Simulation summary

1. OsTiCaO6 (space group C2): r2SCAN meta-GGA m_e* at 11° from the ab-plane normal 11 m0, effective electron mass in the b direction 11 m0, electron effective mass in a direction tilted 11 degrees from the a axis 25 m0